Simulation summary

| Crystal | Symmetry | Functional | Result | experimental value |
|---|---|---|---|---|
| HgZnSeS | R3m | r2SCAN+rVV10 | ΔE_hull 84 meV atom⁻¹; E_coh 2.58 eV/atom; density 6.55 g/cc; E_form (SOC) -0.536 eV/atom | - |
| SiS2 | I212121 | r²SCAN | ΔE_hull 62 meV atom⁻¹; E_coh 4.22 eV/atom; density 2.37 g/cc | SiS2 (Ibam): cohesive energy = 4.21 eV per atom (heats of formation), density = 2020 kg/m³ (298 K) |
| FeTc₂F₈ | #2 | r2SCAN+U | ΔE_hull 14 meV atom⁻¹; density 4.48 g/cc | - |
| MgMn₂S₄ | #141 | r²SCAN | ΔE_hull 47 meV atom⁻¹; E_coh 3.94 eV/atom; density 3.18 g/cc | - |
| KPuSn₂F₈ | #2 | r²SCAN | ΔE_hull 73 meV atom⁻¹; E_coh 4.54 eV/atom; density 5.17 g/cc; E_form (SOC) -3.047 eV/atom | - |
| RbCrH2F6 | C2/c | r2SCAN+U+rVV10 | ΔE_hull 45 meV atom⁻¹; density 3.22 g/cc | - |
| NH₄ScAs₂O₇ | #14 | r²SCAN | ΔE_hull 20 meV atom⁻¹; E_coh 4.45 eV/atom; density 3.03 g/cc | - |
| AgCu₂F₈ | #14 | r²SCAN | ΔE_hull 107 meV atom⁻¹; E_coh 3.08 eV/atom; density 4.70 g/cc | - |
| C₁₀H₁₀Br₂N₆O₂Zn | #11 | r2SCAN+rVV10 | ΔE_hull 192 meV atom⁻¹; E_coh 4.77 eV/atom; density 2.27 g/cc | - |
| La₃ScS₆ | #58 | r²SCAN | ΔE_hull 2 meV atom⁻¹; E_coh 5.81 eV/atom; density 4.58 g/cc | - |
| TlScP2Se7 | C2 | r2SCAN+rVV10 | ΔE_hull 0.0 meV atom⁻¹; E_coh 3.56 eV/atom; density 4.61 g/cc; E_form (SOC) -0.579 eV/atom | - |
| Sr8AuP5 | I-4 | r2SCAN+rVV10 | ΔE_hull 0.0 meV atom⁻¹; E_coh 3.89 eV/atom; density 4.40 g/cc; E_form (SOC) -1.234 eV/atom | - |